Computed values

formula & space group & method & remark & net moment per formula unit [μB] \\
\hline
TiBr$_2$ & P-3m1, No. 164 & DFT-HSE06 & in its own antiferromagnetic order & 0.00 \\
Ag$_2$In$_2$TeSe$_3$ & C2, No. 5 & DFT-HSE06 & - & 0.00 \\
LiSi$_2$BP$_4$ & I-4, No. 82 & DFT-HSE06 & - & 0.00 \\
Ru$_3$HgC & R-3m, No. 166 & AM05 & - & 0.00 \\
TiCoGe & P-62m, No. 189 & DFT (LDA) & - & 0.00 \\
Co3TeO8 & P1 & r²SCAN+U & - & 1.00 \\
Ca2LaRuO6 & #148 & AM05 & another spin order may be lower & 3.0 \\
cubic spinel CuCr$_2$O$_4$ & - & revTPSS & - & 5.00 \\